SrNi2(AsO4)2(01-15) surface (R-3), outermost layer O, subsurface 2 O
functional: r2SCAN+U
moment within spheres of topmost atoms (Ni): 1.64 μB

Na2Sn4O9(10-14) surface (P-3c1)
functional: DFT (r2SCAN)
remark: about 1.9 eV less on a face of like energy
surface semilocal electron affinity: 4.99 eV
surface semilocal ionisation energy: 7.42 eV

TaN(10-11) [P-62m] on top of GdTaO4(001)
functional: r2SCAN+rVV10
remark: this method failed a lab check: work of separation
work of separation: 1.95 J/m²

Ti10AlSb5 (I422)
functional: DFT (r2SCAN)
electrons per atom (filled shells, Ti 3d): 3.1
band centre from the Fermi level (filled shells, Ti 3d): -1.49 eV
electrons per atom (filled shells, Al 3p): 2.6
electrons per atom (filled shells, Sb 5s): 1.5
band centre from the Fermi level (filled shells, Sb 5s): -10.59 eV
electrons per atom (filled shells, Sb 5p): 3.8